Simulation summary

Calculations on La3BiO6 (Pm) with r²SCAN yield a volume of the conventional unit cell (Z = 1) of 162.9 Å³ and a volume per atom of 16.29 Å³.
Calculations on Er2MgSe4 spinel with GGA-PBE yield a conventional cell volume (Z = 8) of 1564 Å³.
With HSE06, we obtain for CaRh2Sn7 (I4/mmm) a volume of the conventional unit cell (Z = 2) of 462.5 Å³.
Calculations on Na2AgAuTe2 (P-6m2) with r²SCAN yield a conventional cell volume (Z = 1) of 159.6 Å³ and a volume per atom of 26.59 Å³.